First-principles data

| Compound | Symmetry | System | Method | Remark | Result |
|---|---|---|---|---|---|
| CaMn4S8 | R-3m | - | r2SCAN + spin-orbit coupling | - | spin magnetisation 0.19 T |
| hexagonal lanthanum oxide | P-3m1 | interstitial Ar diffusion, neutral | DFT (r2SCAN) | - | migration barrier (within the (0 0 1) plane) 0.78 eV; upper bound on the migration barrier (in all three dimensions) 2.40 eV |
| K2Au2P2Se6 | C2/m | - | HSE06 + spin-orbit coupling | - | undoped conductivity over relaxation time (900 K) 0.00021 ×10¹⁸ per Ω m s |
| AuGaSeTe | R3m | - | PET-OMat-S (machine-learned potential) | doubtful: it includes the strain energy of another functional's geometry | formation energy -0.08 eV per atom |
| (10-1)-oriented NiTeO4 surface | P21/c | - | r2SCAN+U+rVV10 | - | surface energy 1.38 J/m² |
| Hf4C2Sb | Cmcm | - | DFT (r2SCAN) | - | unscreened plasma energy of free electrons 3.00 eV; least unscreened plasma energy over polarisations 2.29 eV; lowest plasmon 19.24 eV; sunlight absorbed by an opaque piece 50 %; daylight through a 10 nm film 35 %; width of hyperbolic range 0.00 eV |
| aluminum monotelluride | R3m | - | hybrid DFT (HSE06) | - | computed band gap 1.48 eV |
| YIrGe2 | Immm | - | DFT (r2SCAN) | metallic, and in good metals electrons carry most of the heat | bulk over shear modulus 2.21; longitudinal sound speed 4.79 km/s; transverse sound speed 2.54 km/s; mean sound speed 2.84 km/s; Debye temperature 317 K; minimum lattice thermal conductivity 0.77 W/(m K) |
| Ba2Cu2F7 | P-1 | - | DFT (r2SCAN) | - | elastic constant (C11) 43.0 GPa; elastic constant (C12) 38.4 GPa; elastic constant (C13) 28.0 GPa; elastic constant (C22) 87.1 GPa; elastic constant (C23) 36.2 GPa; elastic constant (C33) 61.1 GPa |
| ZnInAlO4 | Cmcm | N incorporated on the O sublattice, Wyckoff site 8g, x = 0.24, y = 0.51, z = 0.25, growth conditions minimizing the defect's E_form | r2SCAN with HSE06 band edges | - | formation energy with Fermi level at valence band top (charge +1) 3.96 eV; formation energy with Fermi level at valence band top (charge 0) 3.11 eV; formation energy with Fermi level at valence band top (charge -1) 4.58 eV |
| K2PuO2F4 | C2/m | - | DFT (r2SCAN) | - | magnetisation 0.16 T |
| EuRhGa | P4/nmm | - | DFT-LDA | - | computed band gap 0.00 eV |
| Ag2MoI4O14 | C2/c | on the r2SCAN structure | hybrid DFT (HSE06) | - | computed least direct gap 3.34 eV |
| HfZrTa2Si2 | I4mm | - | DFT (r2SCAN) | - | formation energy -0.73 eV per atom |
| bismuth diselenide | P1 | - | r2SCAN+rVV10 | - | hole mass (at 3° from b) 0.47 m_e; hole mass (at 7° from the normal to the bc plane) 1.1 m_e; hole mass (at 8° from the normal to the ab plane) 1.2 m_e |
| ZrBi2 | I4/mcm | - | r2SCAN+rVV10 | - | shear modulus 41.1 GPa; Young's modulus 106 GPa; Poisson ratio 0.29; density 10.7 g/cm³; hydrostatic bulk modulus 82.2 GPa; universal anisotropy index 0.21 |
| manganese sulfate | Pnma | - | r2SCAN+U | - | distance to the next valence band of its spin 0.09 eV |
| BeSnAsP | Cc | - | r2SCAN + spin-orbit coupling | The undoped crystal's own electrons and holes change the coefficient by 10 μV/K or more up to 10¹⁸ per cm³ at 900 K, and the second set's often at heavier doping and lower temperature too. Those values hang on the gap, and on giving electrons and holes the same relaxation time. r2SCAN usually makes a gap too narrow. HSE06 gives these bands a gap of 1.34 eV | undoped Seebeck coefficient with scattering by density of states (600 K) 283 μV/K; undoped Seebeck coefficient with scattering by density of states (900 K) 138 μV/K |
| Sc3CoNi8 | R3m | - | DFT (r2SCAN) | - | site moments (Co) 1.87 μB |
| (110)-oriented TiPt2Al surface | P4/mmm | t_film = 6.0 Å | DFT (r2SCAN) | - | surface energy 1.85 J/m² |
| KSrMg2CoFe7O16 | P1 | - | hybrid DFT (HSE06) | - | density 4.22 g/cm³; energy above competing phases 55 meV/atom |
| La2Y6Sc | P-6m2 | - | DFT (r2SCAN) | - | computed band gap 0.00 eV |
| NdMnSi2 | Cmcm | - | r2SCAN+rVV10 | - | volume 18.3 Å³ per atom |
| TiInB | P-6m2 | - | r2SCAN, harmonic | - | lowest optical phonon at Γ (negative if imaginary) by r2SCAN 55 cm⁻¹; highest phonon at Γ without the LO shift by r2SCAN 824 cm⁻¹; lowest phonon among the waves that double the cell (negative if imaginary) by r2SCAN 29 cm⁻¹; most imaginary phonon (negative, or 0 if there is none) by r2SCAN 0 cm⁻¹; top of the phonon spectrum by r2SCAN 825 cm⁻¹; mean phonon frequency by r2SCAN 329 cm⁻¹ |
| LaNiZnSn2 | P4/nmm | - | DFT (r2SCAN) | - | electrons per atom (filled shells, Zn 3d) 10; band centre from the Fermi level (filled shells, Zn 3d) -7.75 eV; electrons per atom (filled shells, Sn 5s) 1.4; band centre from the Fermi level (filled shells, Sn 5s) -7.83 eV; electrons per atom (filled shells, Sn 5p) 3.1; band centre from the Fermi level (filled shells, Sn 5p) -2.97 eV |
| CdZn2MoN4 | Pmn21 | - | DFT (r2SCAN) | - | formation energy -0.26 eV per atom |
| Bi4CoAl7O18 | P2 | - | r2SCAN+U | - | electron density of states mass 1.1 m_e; effective density of conduction states at 300 K 3.1e+19 per cm³; distance to the next conduction band 0.12 eV; hole mass 5.3 m_e; hole density of states mass 7.4 m_e; effective density of valence states at 300 K 5e+20 per cm³ |
| MgCN2 | R-3m | - | LC-ωPBE | - | computed band gap 10.49 eV |
| La2C2Bi | C2/c | - | DFT (r2SCAN) | - | unscreened plasma energy of free electrons 2.42 eV; least unscreened plasma energy over polarisations 1.98 eV; lowest plasmon 9.98 eV; sunlight absorbed by an opaque piece 62 %; daylight through a 10 nm film 39 %; width of hyperbolic range 0.02 eV |
| Sr2Li3Al4Si | P-4m2 | at the lattice parameters of Sr2Zn3Al4Si | hybrid DFT (HSE06) | - | computed band gap 0.00 eV |
| LuBr2Cl | C2/m | - | r2SCAN+rVV10 shifted to the HSE06 gap | - | onset of direct absorption at 1 per μm 5.59 eV; computed onset above band gap 0.37 eV; onset of direct absorption at 10 per μm 5.84 eV; direct absorption at 589 nm 0.00 per μm; efficiency of an ideal solar cell 0.5 μm thick by direct absorption 0.0 % |
| SiP2O7 | P21/c | holes | HSE06 + spin-orbit coupling | - | Seebeck coefficient at 300 K (doping 1e+18 per cm³) 646 μV/K; Seebeck coefficient at 300 K (doping 1e+19 per cm³) 448 μV/K; Seebeck coefficient at 300 K (doping 1e+20 per cm³) 253 μV/K; Seebeck coefficient at 300 K (doping 1e+21 per cm³) 86 μV/K |